According to r²SCAN+U, NiFe3Sb2(PO4)6 [R3] has a field gradient Vzz (Ni) of 0.73 ×10²¹ V/m², a field gradient's asymmetry (Ni) of 0.00, a quadrupole coupling size (Ni) of 2.86 MHz and a highest NQR line (Ni) of 1.43 MHz.
According to r2SCAN meta-GGA, CoS5U2 [C2/c] has a field gradient Vzz (Co) of -1.64 ×10²¹ V/m², a field gradient's asymmetry (Co) of 0.40, a quadrupole coupling size (Co) of 16.7 MHz and a highest NQR line (Co) of 3.52 MHz.
At the r²SCAN+rVV10 level, CeCs3Te6Y2 [C2/m] shows a field gradient Vzz (Y) of 0.41 ×10²¹ V/m² and a field gradient's asymmetry (Y) of 0.24.
At the r2SCAN meta-GGA level, MgSc2 [C2/m] shows a field gradient Vzz (Mg) of -1.15 ×10²¹ V/m², a field gradient's asymmetry (Mg) of 0.19, a quadrupole coupling size (Mg) of 5.55 MHz and a highest NQR line (Mg) of 1.65 MHz.
According to r²SCAN+rVV10, C15H24CrN3 [R3] has a field gradient Vzz (N) of -7.79 ×10²¹ V/m², a field gradient's asymmetry (N) of 0.07, a quadrupole coupling size (N) of 3.85 MHz, a highest NQR line (N) of 2.95 MHz, a field gradient Vzz (Cr) of 0.58 ×10²¹ V/m² and a field gradient's asymmetry (Cr) of 0.00.
According to r2SCAN meta-GGA, La3Ni7B2 [R-3m] has a field gradient Vzz (B) of -0.16 ×10²¹ V/m², a field gradient's asymmetry (B) of 0.00, a quadrupole coupling size (B) of 0.154 MHz and a highest NQR line (B) of 0.077 MHz.
According to r2SCAN meta-GGA, barium trimolybdate [P21/c] has a field gradient Vzz (Ba) of -10.2 ×10²¹ V/m², a field gradient's asymmetry (Ba) of 0.30, a quadrupole coupling size (Ba) of 58.3 MHz and a highest NQR line (Ba) of 29.6 MHz.
At the r2SCAN meta-GGA level, AuInZn11 [C2/m] shows a field gradient Vzz (In) of -9.28 ×10²¹ V/m², a field gradient's asymmetry (In) of 0.01, a quadrupole coupling size (In) of 173 MHz and a highest NQR line (In) of 28.9 MHz.